Computed values

Within r2SCAN+rVV10, monoclinic C4HBr2NO2 (space group P2_1/c, no. 14) is found to have an energy above hull (E_hull) of 224 meV atom⁻¹, a cohesion energy of 4.95 eV per atom and a density ρ of 2.82 g/cm³. C12H10Br2CdN4S2 (space group C2/c) was studied in r2SCAN+rVV10, where its energy above hull (E_hull) equals 236 meV atom⁻¹, its cohesion energy equals 4.78 eV per atom and its density ρ equals 2.39 g/cm³.